Computed values

Calculations on AcPd$_2$Bi$_2$ (P2$_1$/m, no. 11) with the bands' velocities (r2SCAN, with PBEsol's spin-orbit correction) yield an intraband plasma energy at the r2SCAN level of 2.95 eV.